First-principles data

Compound; Space group; System; Method; Result
dolomite (CaMgC2O6); -; uniaxial strain ∥ [0001]: +0.5%; DFT-r2SCAN; "energy relative to the unstrained cell 0.028 meV/atom; uniaxial stress, positive in tension 0.446 GPa"
tetragonal Nb9 Ta1; P4/mmm; +1% (001) biaxial strain; MACE-MPA-0 (machine-learned potential); "energy relative to the unstrained cell 2.457 meV/atom; mean in-plane stress, positive in tension 2.112 GPa"
monoclinic Ba1 Mo2 O8 Sr1; Pm; -0.8% (100) biaxial strain; r2SCAN+SOC; "energy relative to the unstrained cell 0.312 meV/atom; mean in-plane stress, positive in tension -0.384 GPa"
monoclinic Ga3 Se2 Te1; Cm; +0.5% (001) biaxial strain; r2SCAN+D3(BJ); "energy relative to the unstrained cell 0.267 meV/atom; mean in-plane stress, positive in tension 0.318 GPa"
hexagonal Cr1 S1; P63/mmc; -1.2% (0001) biaxial strain; DFT-PBEsol; "energy relative to the unstrained cell 2.209 meV/atom; mean in-plane stress, positive in tension -1.986 GPa"
NaInO2; R-3m; -1.6% uniaxial strain along [1-100]; PBEsol+D3; "energy relative to the unstrained cell 1.967 meV/atom; uniaxial stress, positive in tension -3.161 GPa"
wurtzite AlN; P63mc; +1.5% shear strain between [0001] and [1-100]; MEAM (force field); "energy relative to the unstrained cell 0.506 meV/atom; shear stress 1.035 GPa"
rhombohedral Lu1 Na1 S2; R-3m; -1.5% (0001) biaxial strain; DFT-r2SCAN; "energy relative to the unstrained cell 4.247 meV/atom; mean in-plane stress, positive in tension -2.142 GPa"